Computed values

hexagonal SiO$_2$ (P6$_3$22) | HSE06+BSE | binding energy of the lowest Q = 0 exciton: 1.347 eV | BSE refractive index at 589 nm: 1.513 [expt.: SiO2 (amorphous): refractive index 1.46 (infrared); SiO2 (α-quartz, P3121): exciton binding energy 0.6 eV (single crystal, approximate, absorption edge minus first exciton peak)]
tetragonal Y$_5$Al$_2$As (I4/mcm) | DFT-r2SCAN | principal component of the electric field gradient at the aluminum site: -1.72 ×10²¹ V/m² | aluminum electric field gradient (EFG) asymmetry parameter: 0.17 | abs(C$_Q$) for Al: 6.10 MHz | highest Al NQR frequency: 1.82 MHz | principal component of the electric field gradient at the arsenic site: -5.93 ×10²¹ V/m² | arsenic electric field gradient (EFG) asymmetry parameter: 0.00
InAlCl6 (C2), +0.5% biaxial strain in the (001) plane | rVV10 | theoretical energy gap: 3.3 eV
monoclinic Ca$_2$NiN$_2$ (C2/m) | DFT-r2SCAN | Drude plasma frequency: 0.33 eV | rms band velocity at the Fermi level: 1.15 ×10⁵ m/s | ρ$_0$ × λ: 564 ×10⁻¹⁶ Ω m² | lowest Drude plasma frequency: 0.28 eV | max. plasma freq.: 0.38 eV | ρλ along the most favorable axis: 449 ×10⁻¹⁶ Ω m²
monoclinic NiScRhO$_5$ (P2$_1$/c) | DFT-HSE06 | largest atom-resolved magnetic moment: 0.86 Bohr magnetons | saturation magnetic polarisation J$_s$: 0.00 T
orthorhombic Ti$_3$Nb$_2$Mo$_3$ (Immm) | DFT-r2SCAN | average volume per atom: 16 Å3/atom
Pd3Pt3Zn (P63/m) | DFT-r2SCAN | occupation n_4d per Pd atom: 9.3 | centroid of the occupied Pd 4d PDOS (E$_F$ = 0): -2.70 eV | occupation n_5d per Pt atom: 9.0 | centroid of the occupied Pt 5d PDOS (E$_F$ = 0): -3.14 eV | occupation n_3d per Zn atom: 10 | centroid of the occupied Zn 3d PDOS (E$_F$ = 0): -7.01 eV
rhombohedral La$_3$BiO$_6$ (R$\bar{3}$), no spin | r2SCANh | enthalpy of formation: -3.1 eV/atom